DFT results

Task: estimate the r2SCAN+rVV10 result for cubic PbSe(100)/cubic NaH(100).
Answer: ideal work of separation 0.34 J m-2, minimum interfacial distance 2.30 Å and interfacial dipole shift 0.59 eV

Q: What does r2SCAN+rVV10 give for Im-3m Ta(110) on R32 Ga7Te10(01-12) (remark: this method failed a lab check: work of separation)?
A: The ideal work of separation is 2.69 J m-2.